DFT results

orthorhombic In<sub>6</sub>YLa<sub>5</sub> (space group Immm) by DFT-r2SCAN → unit-cell volume 723.6 Å³, number of formula units Z 2, volume per atom 30.15 Å³